Computed values

compound & space group & functional & result \\
\hline
CoF$_7$Na$_3$ & Cm & r²SCAN+U shifted to the HSE06 gap & onset of direct absorption at 10 per μm 2.10 eV; efficiency of an ideal solar cell 0.5 μm thick by direct absorption 14.9 % \\
C$_5$H$_9$N$_2$NaO$_6$ & P$\bar{1}$ & r²SCAN+rVV10 shifted to the HSE06 gap & onset of direct absorption at 10 per μm 3.24 eV; direct absorption at 589 nm 0.00 per μm; efficiency of an ideal solar cell 0.5 μm thick by direct absorption 3.6 % \\
spinel calcium chromite & - & r²SCAN+U shifted to the HSE06 gap & onset of direct absorption at 10 per μm 4.94 eV; direct absorption at 589 nm 0.00 per μm; efficiency of an ideal solar cell 0.5 μm thick by direct absorption 0.0 % \\
F$_6$GdLiRb$_2$ & Fm$\bar{3}$m & r²SCAN shifted to the HSE06 gap & onset of direct absorption at 10 per μm 9.85 eV; direct absorption at 589 nm 0.00 per μm; efficiency of an ideal solar cell 0.5 μm thick by direct absorption 0.0 % \\
F$_6$NaRb$_2$V & R$\bar{3}$m & r²SCAN+U shifted to the HSE06 gap & onset of direct absorption at 10 per μm 7.51 eV; direct absorption at 589 nm 0.00 per μm; efficiency of an ideal solar cell 0.5 μm thick by direct absorption 0.2 % \\
elpasolite CeCs$_2$F$_6$Na & - & r²SCAN+U shifted to the HSE06 gap & onset of direct absorption at 10 per μm 6.05 eV; direct absorption at 589 nm 0.00 per μm; efficiency of an ideal solar cell 0.5 μm thick by direct absorption 0.0 % \\
Hg$_4$N$_6$O$_{19}$Pb$_2$ & Fd$\bar{3}$m & r²SCAN shifted to the HSE06 gap & onset of direct absorption at 10 per μm 4.26 eV; direct absorption at 589 nm 0.00 per μm; efficiency of an ideal solar cell 0.5 μm thick by direct absorption 0.4 % \\
C$_{46}$H$_{26}$Cl$_6$ & P$\bar{1}$ & r²SCAN+rVV10 shifted to the HSE06 gap & onset of direct absorption at 10 per μm 0.44 eV; efficiency of an ideal solar cell 0.5 μm thick by direct absorption 9.6 % \\